First-principles data

the RPA on a second structure type (on r2SCAN's orbitals) run on rock-salt CaPo finished: random phase approximation (RPA) relative energy of the sphalerite-type structure = 315 meV per atom, absolute RPA energy difference from the zinc-blende structure = 315 meV per atom